DFT results

Within r2SCAN, Bi3Pd12Ti (#123) is found to have a Bader partial charge averaged over Ti sites of 1.59 e, a Bader partial charge averaged over Pd sites of -0.29 e and a Bader partial charge averaged over Bi sites of 0.63 e.